First-principles data

[r2SCAN+U] TaMoO4 (space group I4_1md, tetragonal): magnetic moment per formula unit = 1.00 μB
[DFT-r2SCAN] LiMg3Hg (space group Cmcm, orthorhombic): magnetic moment per formula unit = 0.00 μB
[DFT-r2SCAN] zincblende MnS: magnetic moment per formula unit = 0.00 μB
[DFT-r2SCAN] Sr2Cu3TaO6 (space group P63/mcm): magnetic moment per formula unit = 0.00 μB
[DFT-r2SCAN] Li2BaP2 (space group I4/mmm, tetragonal): magnetic moment per formula unit = 0.00 μB
[DFT-r2SCAN] Zr2TiN4 (space group Pnma): magnetic moment per formula unit = 0.00 μB
[r2SCAN+U] La4NiO8 (space group Cmmm): magnetic moment per formula unit = 0.00 μB
[DFT-r2SCAN] CoCu2Ga2 (space group I4/mmm, tetragonal): magnetic moment per formula unit = 0.81 μB
[DFT-r2SCAN] FeRh9Ga2 (space group P4/mmm, tetragonal): magnetic moment per formula unit = 0.00 μB
[DFT-HSE06] MgHgZn2Se4 (space group I-42m): magnetic moment per formula unit = 0.00 μB
[AM05+U] BaTiMnBi2O (space group Pmmm, orthorhombic) (remark: another spin order may be lower): magnetic moment per formula unit = 4.75 μB
[r2SCAN+rVV10] Rb2AuBrF8 (space group Immm): magnetic moment per formula unit = 0.00 μB
[r2SCAN+rVV10] Al3AsP2 (space group P31m, trigonal): magnetic moment per formula unit = 0.00 μB
[r2SCAN+U] ZnFe2Sb2O8(OH)2 (space group P2_1/c, monoclinic): magnetic moment per formula unit = 0.00 μB
[DFT-HSE06] Ba3Ga4O9 (space group P-1, triclinic): magnetic moment per formula unit = 0.00 μB
[DFT-r2SCAN] Fe5As4 (space group Imm2, orthorhombic) (remark: another spin order may be lower): magnetic moment per formula unit = 12.28 μB